According to hybrid DFT (HSE06), the (11-20) surface of CaAg2S2 (P-3m1) (8.3 Å film) has a surface ionization energy of 5.21 eV.

At the r²SCAN+rVV10 level, the (001) surface of CaWO4 (I41/a) shows a surface ionization energy of 7.85 eV.

According to r²SCAN+D4, ordered GeSe₀.₇₅S₀.₂₅ (001) (P-1, No. 2) has a surface ionization energy of 5.06 eV.

At the DFT (r2SCAN) level, Ba₃S₇Ti₂ (101) (I4/mmm, No. 139) (half a layer of Ba termination above S, from the bulk band edges) shows a surface ionization energy of 4.32 eV.

According to r²SCAN+rVV10, the (1-11) surface of C6H8Ag2N4O6S (P-1) (ending in Ag (out of AgC2HSO) over HN (out of HNO), O, CN, O (out of HNO), C2HSO (out of AgC2HSO) and 2 H, from the bulk band edges) has a surface ionization energy of 5.67 eV.

At the DFT (r2SCAN) level, yttrium platinum antimonide (311) (F-43m, No. 216) (half a layer of Y termination above Pt, from the bulk band edges) shows a surface ionization energy of 3.47 eV.

According to DFT (r2SCAN), the (001) surface of Na2CrO4·4H2O (P21/c) (ending in H over half a plane of Na and O, from the bulk band edges) has a surface ionization energy of 7.09 eV.

According to hybrid DFT (HSE06), the (010) surface of HfTiO4 (P2/c) (ending in 2 O over Ti, from the bulk band edges) has a surface ionization energy of 8.54 eV.

According to r²SCAN+rVV10, germanium diselenide (010) (Fdd2, No. 43) (half a layer of Se termination above Se and Ge, from the bulk band edges) has a surface ionization energy of 6.04 eV.

According to hybrid DFT (HSE06), LaO₆SbSr₂ (010) (P2₁/c, No. 14) (O termination above O and SrO, from the bulk band edges) has a surface ionization energy of 6.69 eV.

At the r²SCAN+rVV10 level, the (110) surface of Sr4SiP4 (P-43n) shows a surface ionization energy of 2.96 eV.

At the DFT (r2SCAN) level, Cu₃O₁₉Ta₇ (10-10) (P6₃/m, No. 176) (half a layer of O termination above 3 O, from the bulk band edges) shows a surface ionization energy of 5.64 eV.